When CuAu-ordered Ga2AsP [P-4m2] is calculated with r2SCAN, the electron effective mass is 0.33 m_e.
When ordered Mg0.5Cd0.5Se [I-42d, No. 122] is calculated with r²SCAN+rVV10, the vibrational free energy (50 K) is 28 meV/atom, the vibrational free energy (100 K) is 23 meV/atom, the vibrational free energy (200 K) is 0.0 meV/atom, the vibrational free energy (298 K) is -34 meV/atom, the vibrational free energy (600 K) is -181 meV/atom and the vibrational free energy (1000 K) is -434 meV/atom.
When the LiRh3 (010) surface [Imm2, No. 44] is calculated with the study of adsorption in HSE06 (starting from r²SCAN's structures), the adsorption energy of H by HSE06 is -1.142 eV.
When α-VO(TeO3) is calculated with r²SCAN+U, the hole mass (along a) is 1.6 m_e, the hole mass (along b) is 3.0 m_e and the hole mass (normal to the ab plane) is 6.2 m_e.
When CsKFe2Cl8 [C2/m] is calculated with r²SCAN+U+rVV10, the electron density of states mass is 17 m_e, the effective density of conduction states at 300 K is 1.8e+21 per cm³, the distance to the next conduction band of its spin is 0.00 eV, the hole mass is 3.9 m_e, the hole density of states mass is 4.6 m_e and the effective density of valence states at 300 K is 2.5e+20 per cm³.
When Sr5Ge4 [C2/m, No. 12] is calculated with r2SCAN, the electrons per atom (filled shells, Ge 4s) is 1.6, the band centre from the Fermi level (filled shells, Ge 4s) is -8.22 eV, the electrons per atom (filled shells, Ge 4p) is 3.7 and the band centre from the Fermi level (filled shells, Ge 4p) is -2.06 eV.
We ran PET-OMat-S (machine-learned potential) on Li2Ca2AsP [P-4m2, No. 115] and found that its volume is 23.7 Å³/atom.
We ran dielectric-dependent PBE0 on amorphous Mg0.9Al0.1O1.05 on 4H-SiC (remark: a learned potential made the glass) and found that its computed insulator gap is 5.723 eV.
When La3PdAg2In3 [P-62m, No. 189] is calculated with r2SCAN, the volume is 25.3 Å³/atom.
We ran r²SCAN with HSE06 band edges on RuTl deposited on a-SiO2 (remark: a learned potential made the glass; doubtful) and found that its hole barrier is 5.29 eV.
When Ba2Hg3Ga [Pmm2, No. 25] (fixed Ba2Ag3Ga cell) is calculated with r2SCAN, the lowest optical phonon at the zone centre (negative if imaginary) is 44.47 cm⁻¹.
We ran G₀W₀@r²SCAN+U with spin-orbit coupling on Cr3Mo2O12 [Cm, No. 8] (start: r²SCAN+U) and found that its splitting of the conduction edge between the spins by G0W0 from r2SCAN+U with spin-orbit coupling is 0.23 eV.
When VRh3 [Pm-3m, No. 221] is calculated with PBEsol (remark: without LO-TO splitting), the highest zone-center phonon is 234 cm-1.
We ran r²SCAN+rVV10 shifted to the HSE06 gap on C10H4O2S2 [P21/c, No. 14] and found that its computed onset above band gap is 0.27 eV, its onset of direct absorption at 10 per μm is 2.90 eV, its direct absorption at 589 nm is 0.00 per μm and its efficiency of an ideal solar cell 0.5 μm thick by direct absorption is 7.5 %.
We ran r2SCAN on ZrFeIr [Imma, No. 74] and found that its largest spin moment within a sphere is 2.79 μB and its best other order less best altermagnet is -142 meV per magnetic atom.
When Sm3(BO3)S3 [P-1, No. 2] is calculated with r2SCAN, the bulk modulus is 99 GPa.
We ran r2SCAN on the Ni11CuB12 (100) surface [Cm, No. 8] (spin polarisation off) and found that its surface energy is 1.73 J/m2.
When the interface between ScPt3 and Si(110) is calculated with r2SCAN, the interface energy is -0.10 J/m².
When the CuAu-type NbIr (101) surface (4.6 Å thick layer) is calculated with r2SCAN (remark: doubtful: the cells may differ in a second way, such as a distortion that only some of them made, so their differences needn't come from the stated change), the work function is 4.30 eV.
When Ag3CuRu2 [Amm2, No. 38] (-1.5% (001) biaxial strain) is calculated with LDA, the density of states within about 0.2 eV of the Fermi level is 1.309 states/eV per atom and the largest spin moment on one atom is 0.001 μB.
We ran r2SCAN on A15 Mo3Ge [Pm-3n] and found that its formation energy is -0.16 eV/atom. In experiments on it, the formation enthalpy is -21 kJ/mol.
When Nb2O5 [P212121] is calculated with r2SCAN, the bulk over shear modulus is 1.39, the longitudinal sound speed is 5.06 km/s, the transverse sound speed is 3.06 km/s, the mean sound speed is 3.39 km/s, the Debye temperature is 412 K and the minimum lattice thermal conductivity is 1.0 W/(m K).
We ran optB88-vdW on MoPdS4 [P21/c] and found that its density of states within about 0.4 eV of the Fermi level is 0.578 states/eV per atom.
When K2AgBi [Cmcm] is calculated with HSE06+SOC, the undoped conductivity over relaxation time (a, 600 K) is 0.00011 ×10¹⁸ per Ω m s, the undoped conductivity over relaxation time (a, 900 K) is 0.0069 ×10¹⁸ per Ω m s, the undoped conductivity over relaxation time (b, 600 K) is 0.00022 ×10¹⁸ per Ω m s, the undoped conductivity over relaxation time (b, 900 K) is 0.013 ×10¹⁸ per Ω m s, the undoped conductivity over relaxation time (c, 600 K) is 0.00019 ×10¹⁸ per Ω m s and the undoped conductivity over relaxation time (c, 900 K) is 0.013 ×10¹⁸ per Ω m s.
We ran r2SCAN on SrHf4(PO4)6 [R-3, No. 148] (absolute temperature 300 K) and found that its frequency below which heat is carried in 100 nm grains (50%) is 56 cm-1.
We ran DD-RSH-CAM on a F-for-O substitution in La2Ag2O2TeSe [P4mm, No. 99] and found that its transition level above valence band (+1/0) is 2.35 eV, its transition level below conduction band (+1/0) is 0.01 eV, its transition level above valence band (0/-1) is 2.36 eV and its transition level below conduction band (0/-1) is 0.01 eV.
We ran r²SCAN+rVV10 on Ba2BiTaS6 [C2/m, No. 12] and found that its volume is 25.9 Å³/atom.
We ran r²SCAN+rVV10 on Nb3SBr4Cl3 [P3m1, No. 156] and found that its electron density of states mass is 6.2 m_e, its effective density of conduction states at 300 K is 3.9e+20 per cm³, its distance to the next conduction band is 0.69 eV, its hole mass is 8.5 m_e, its hole density of states mass is 12 m_e and its effective density of valence states at 300 K is 1.1e+21 per cm³.
We ran PBEsol on Pb3Bi(PO4)3 [Cc, No. 9] and found that its formation energy is -1.96 eV/atom.
When Nb2SiTe4 [P-1, No. 2] is calculated with r²SCAN+rVV10, the energy above hull is 0.0 meV/atom, the cohesive energy is 4.62 eV/atom, the density is 6.65 g/cm³ and the formation energy with spin-orbit coupling is -0.560 eV/atom.
When TaPtSe4 [P-3m1] (1 + 1 superlattice) is calculated with rev-vdW-DF2, the volume is 22.2 Å³/atom.
When Y2ScInC [P4/mmm, No. 123] is calculated with r2SCAN, the states at the Fermi level per eV per atom of its element (Y 4d) is 0.12, the states at the Fermi level per eV per atom of its element (Sc 3d) is 0.14, the states at the Fermi level per eV per atom of its element (In 5s) is 0.001, the states at the Fermi level per eV per atom of its element (In 5p) is 0.072 and the states at the Fermi level per eV per atom of its element (C 2p) is 0.006.